Calculated properties

LuAuSSe in R-3m, rhombohedral | r²SCAN | volume of the conventional unit cell (hexagonal axes) 540.8 Å³ | number of formula units Z 6
Ag2Au in I4/mmm, tetragonal | HSE | volume of the conventional unit cell (Z = 2) 105.6 Å³ | volume per atom 17.60 Å³